Simulation summary

We ran r2SCAN meta-GGA on Ag1 C2 O6 Sc1 [C2/c] and found that its E_hull is 34 meV per atom, its energy of cohesion is 5.78 eV atom⁻¹ and its ρ is 4.10 g/cm³.
We ran r2SCAN meta-GGA on a dilute solid solution of silicon in Ce3 In1 [Pm-3m] (remark: it replaces In) and found that its enthalpy of solution at saturation is 0.23 eV, its ΔV is -19.9 Å³ per solute atom and its solute magnetic moment is -0.1 μ_B.
When Cd1 K2 Sn1 [Cmcm] is calculated with r2SCAN meta-GGA, the bulk modulus B is 15 GPa.
We ran HSE06 hybrid DFT on As2 Er2 Ni1 [P63/mmc] and found that its S_undoped(300 K) is -10 μV/K, its S_undoped(600 K) is -20 μV/K and its S_undoped(900 K) is -26 μV/K.
When a neutral missing Sn atom in full-Heusler Ni2HfSn (Sn-rich) is calculated with r2SCAN meta-GGA (remark: ends as Ni on Sn's site beside a vacancy of Ni), the unrelaxed defect formation energy is 3.46 eV and the change in total magnetization is 0.0 μ_B.
When InAlO3 [R3c] is calculated with r2SCAN meta-GGA, the lowest zone-centre optic mode frequency (negative when imaginary) is 150.9 cm-1, the lattice thermal conductivity (κxx + κyy + κzz)/3 at 300 K is 12.65 W m⁻¹ K⁻¹, the lattice contribution to the thermal conductivity normal to the c axis at 300 K is 12.43 W m⁻¹ K⁻¹, the κL,c(300 K) is 13.08 W m⁻¹ K⁻¹ and the average lattice thermal conductivity of the isotopically pure crystal at 300 K is 12.66 W m⁻¹ K⁻¹.
We ran HSE06 hybrid DFT on As1 O6 Sr1 Ta1 [P312] and found that its theoretical Eg^dir is 4.45 eV, its theoretical band gap including spin-orbit coupling is 4.37 eV and its theoretical direct band gap with SOC is 4.41 eV.
We ran r2SCAN meta-GGA on Al8 Hf1 Ni4 [I4/mmm] and found that its D(EF) with spin-orbit interaction is 0.43 per eV per atom and its cohesion energy calculated with SO coupling is 4.65 eV atom⁻¹.